First-principles data

Rb$_{4}$BrClF$_{2}$ in Imma | r2SCAN+rVV10 | conduction-band density-of-states effective mass: 0.43 m_e | N$_{C}$ (300 K): 7.1e+18 cm⁻³ | energy difference between the first and second conduction bands: 1.11 eV | m$_{h}$: 3.5 m_e | density of states effective mass of holes: 6.4 m_e | N$_{V}$ (300 K): 4e+20 cm⁻³
BaAu$_{2}$SnSe$_{3}$S in P1 | r2SCAN+rVV10 | conduction-band density-of-states effective mass: 0.40 m_e | N$_{C}$ (300 K): 6.4e+18 cm⁻³ | energy difference between the first and second conduction bands: 1.24 eV | m$_{h}$: 0.53 m_e | density of states effective mass of holes: 0.68 m_e | N$_{V}$ (300 K): 1.4e+19 cm⁻³
BaSrLaBiO$_{6}$ in P222 | r²SCAN | conduction-band density-of-states effective mass: 0.56 m_e | N$_{C}$ (300 K): 1e+19 cm⁻³ | energy difference between the first and second conduction bands: 0.08 eV | m$_{h}$: 5.0 m_e | density of states effective mass of holes: 6.9 m_e | N$_{V}$ (300 K): 4.5e+20 cm⁻³
FrNpSe$_{2}$ in P6$_{3}$/mmc | r2SCAN+rVV10 | conduction-band density-of-states effective mass: 1.3 m_e | N$_{C}$ (300 K): 3.7e+19 cm⁻³ | energy offset of the next same-spin conduction band: 0.35 eV | m$_{h}$: 1.6 m_e | density of states effective mass of holes: 1.8 m_e | N$_{V}$ (300 K): 6.2e+19 cm⁻³
NaAg2LaCl6 in R-3 | r2SCAN+rVV10 | conduction-band density-of-states effective mass: 2.5 m_e | N$_{C}$ (300 K): 1e+20 cm⁻³ | energy difference between the first and second conduction bands: 0.02 eV | m$_{h}$: 12 m_e | density of states effective mass of holes: 25 m_e | N$_{V}$ (300 K): 3.2e+21 cm⁻³
CaBi3O4Br3 in I4mm | r2SCAN+rVV10 | conduction-band density-of-states effective mass: 0.42 m_e | N$_{C}$ (300 K): 6.8e+18 cm⁻³ | energy difference between the first and second conduction bands: 0.66 eV | m$_{h}$: 5.0 m_e | density of states effective mass of holes: 12 m_e | N$_{V}$ (300 K): 1.1e+21 cm⁻³
RbPuH$_{2}$Cl$_{8}$ in P$\bar{1}$ | r2SCAN+rVV10 | conduction-band density-of-states effective mass: 22 m_e | N$_{C}$ (300 K): 2.6e+21 cm⁻³ | energy offset of the next same-spin conduction band: 0.19 eV | separation between the spin-up and spin-down conduction band minima: 0.55 eV | m$_{h}$: 5.6 m_e | effective hole mass in the layer plane: 7.7 m_e
GdCrO3 in Pnma | r2SCAN+U | conduction-band density-of-states effective mass: 4.9 m_e | N$_{C}$ (300 K): 2.7e+20 cm⁻³ | energy offset of the next same-spin conduction band: 0.00 eV | m$_{h}$: 4.0 m_e | density of states effective mass of holes: 7.4 m_e | N$_{V}$ (300 K): 5e+20 cm⁻³
InAlO$_{3}$ in P6$_{3}$/mmc | r²SCAN | conduction-band density-of-states effective mass: 0.30 m_e | N$_{C}$ (300 K): 4e+18 cm⁻³ | energy difference between the first and second conduction bands: 1.45 eV | m$_{h}$: 2.0 m_e | density of states effective mass of holes: 6.2 m_e | N$_{V}$ (300 K): 3.9e+20 cm⁻³
HgIn$_{4}$I$_{2}$Cl$_{2}$ in C2/m | r2SCAN+rVV10 | conduction-band density-of-states effective mass: 1.3 m_e | N$_{C}$ (300 K): 3.6e+19 cm⁻³ | energy difference between the first and second conduction bands: 0.30 eV | m$_{h}$: 0.22 m_e | density of states effective mass of holes: 0.52 m_e | N$_{V}$ (300 K): 9.4e+18 cm⁻³
Yb2O2(SO4) in C2/c | r²SCAN | conduction-band density-of-states effective mass: 9.7 m_e | N$_{C}$ (300 K): 7.5e+20 cm⁻³ | energy offset of the next same-spin conduction band: 0.00 eV | m$_{h}$: 3.3 m_e | density of states effective mass of holes: 3.8 m_e | N$_{V}$ (300 K): 1.9e+20 cm⁻³
Fr$_{2}$LuAgF$_{6}$ in Fm$\bar{3}$m | r²SCAN | conduction-band density-of-states effective mass: 0.45 m_e | N$_{C}$ (300 K): 7.6e+18 cm⁻³ | energy difference between the first and second conduction bands: 2.92 eV | m$_{h}$: 3.5 m_e | density of states effective mass of holes: 19 m_e | N$_{V}$ (300 K): 2.1e+21 cm⁻³
KNiH$_{9}$C$_{2}$O$_{10}$ in P$\bar{1}$ | r2SCAN+U | conduction-band density-of-states effective mass: 9.5 m_e | N$_{C}$ (300 K): 7.4e+20 cm⁻³ | energy offset of the next same-spin conduction band: 0.01 eV | separation between the spin-up and spin-down conduction band minima: 0.71 eV | m$_{h}$: 2.8 m_e | density of states effective mass of holes: 2.1 m_e
Sr3Sb2Te2S4 in R-3m | r2SCAN+rVV10 | conduction-band density-of-states effective mass: 0.35 m_e | N$_{C}$ (300 K): 5.2e+18 cm⁻³ | energy difference between the first and second conduction bands: 0.28 eV | m$_{h}$: 2.1 m_e | density of states effective mass of holes: 1.7 m_e | N$_{V}$ (300 K): 5.7e+19 cm⁻³
KPaTiO$_{5}$ in C2/c | r²SCAN | conduction-band density-of-states effective mass: 30 m_e | N$_{C}$ (300 K): 4.1e+21 cm⁻³ | energy difference between the first and second conduction bands: 0.00 eV | m$_{h}$: 2.8 m_e | density of states effective mass of holes: 4.0 m_e | N$_{V}$ (300 K): 2e+20 cm⁻³
Na$_{2}$Cd$_{2}$OsO$_{6}$ in C2/m | r²SCAN | conduction-band density-of-states effective mass: 2.2 m_e | N$_{C}$ (300 K): 8.3e+19 cm⁻³ | energy offset of the next same-spin conduction band: 0.63 eV | m$_{h}$: 1.0 m_e | density of states effective mass of holes: 4.6 m_e | N$_{V}$ (300 K): 2.5e+20 cm⁻³
Rb$_{2}$Cu$_{2}$CdCl$_{6}$ in C2/m | r2SCAN+rVV10 | conduction-band density-of-states effective mass: 0.42 m_e | N$_{C}$ (300 K): 6.8e+18 cm⁻³ | energy difference between the first and second conduction bands: 2.24 eV | m$_{h}$: 2.7 m_e | density of states effective mass of holes: 3.7 m_e | N$_{V}$ (300 K): 1.8e+20 cm⁻³
BaTi$_{10}$O$_{20}$ in P$\bar{1}$ | r2SCAN+U | conduction-band density-of-states effective mass: 4.4 m_e | N$_{C}$ (300 K): 2.3e+20 cm⁻³ | energy offset of the next same-spin conduction band: 0.00 eV | separation between the spin-up and spin-down conduction band minima: 0.04 eV | m$_{h}$: 22 m_e | density of states effective mass of holes: 6.8 m_e
Bi(SeO$_{3}$)Cl in Pnma | r²SCAN | conduction-band density-of-states effective mass: 2.1 m_e | N$_{C}$ (300 K): 7.4e+19 cm⁻³ | energy difference between the first and second conduction bands: 0.00 eV | m$_{h}$: 5.0 m_e | density of states effective mass of holes: 10 m_e | N$_{V}$ (300 K): 8.1e+20 cm⁻³
LaTiOsO$_{6}$ in P312 | r²SCAN | conduction-band density-of-states effective mass: 14 m_e | N$_{C}$ (300 K): 1.4e+21 cm⁻³ | energy offset of the next same-spin conduction band: 0.09 eV | m$_{h}$: 15 m_e | density of states effective mass of holes: 14 m_e | N$_{V}$ (300 K): 1.4e+21 cm⁻³
Cs$_{2}$CO$_{3}$ (cesium carbonate) in Pnma | r²SCAN | conduction-band density-of-states effective mass: 0.58 m_e | N$_{C}$ (300 K): 1.1e+19 cm⁻³ | energy difference between the first and second conduction bands: 0.69 eV | m$_{h}$: 14 m_e | density of states effective mass of holes: 12 m_e | N$_{V}$ (300 K): 1.1e+21 cm⁻³
CuInAt$_{4}$ in I$\bar{4}$ | r2SCAN+rVV10 | conduction-band density-of-states effective mass: 0.19 m_e | N$_{C}$ (300 K): 2.1e+18 cm⁻³ | energy difference between the first and second conduction bands: 1.97 eV | m$_{h}$: 1.3 m_e | density of states effective mass of holes: 1.8 m_e | N$_{V}$ (300 K): 6e+19 cm⁻³
BiIn$_{3}$S$_{6}$ in P2$_{1}$/m | r2SCAN+rVV10 | conduction-band density-of-states effective mass: 1.1 m_e | N$_{C}$ (300 K): 2.7e+19 cm⁻³ | energy difference between the first and second conduction bands: 0.00 eV | m$_{h}$: 2.1 m_e | density of states effective mass of holes: 2.9 m_e | N$_{V}$ (300 K): 1.2e+20 cm⁻³
C$_{28}$H$_{18}$Br$_{4}$CuF$_{2}$N$_{2}$O$_{2}$ in C2 | r2SCAN+rVV10 | conduction-band density-of-states effective mass: 15 m_e | N$_{C}$ (300 K): 1.5e+21 cm⁻³ | energy offset of the next same-spin conduction band: 0.93 eV | separation between the spin-up and spin-down conduction band minima: 0.90 eV | m$_{h}$: 34 m_e | density of states effective mass of holes: 10 m_e